Computed values

Calculations on FeIn2AlO6 [R3] with r2SCAN+U yield an rms atomic displacement of iron per Cartesian direction at 298 K of 0.063 Å, an rms atomic displacement of indium per Cartesian direction at 298 K of 0.062 Å, an rms atomic displacement of aluminum per Cartesian direction at 298 K of 0.062 Å and an rms atomic displacement of oxygen per Cartesian direction at 298 K of 0.070 Å.

Calculations on MnFeSi [P-62m] with r²SCAN yield an rms atomic displacement of manganese per Cartesian direction at 298 K of 0.075 Å, an rms atomic displacement of iron per Cartesian direction at 298 K of 0.066 Å and an rms atomic displacement of silicon per Cartesian direction at 298 K of 0.072 Å.

Calculations on lithium hexafluorobismuthate [R-3] with r²SCAN yield an rms atomic displacement of lithium per Cartesian direction at 298 K of 0.142 Å, an rms atomic displacement of bismuth per Cartesian direction at 298 K of 0.104 Å and an rms atomic displacement of fluorine per Cartesian direction at 298 K of 0.139 Å.

Calculations on EuHfS3 [Pnma] with r²SCAN yield an rms atomic displacement of europium per Cartesian direction at 298 K of 0.107 Å, an rms atomic displacement of hafnium per Cartesian direction at 298 K of 0.080 Å and an rms atomic displacement of sulfur per Cartesian direction at 298 K of 0.094 Å.